Simulation summary

Compound, Symmetry, Case, Method, Formation energy with the Fermi level at midgap [eV]
Cu₆TaNbSe₈, F4̄3m, "V_Se, 16e site, x = 0.62, y = 0.62, z = 0.62, in the growth limit that most favours the defect", r²SCAN with HSE06 band edges, 3.13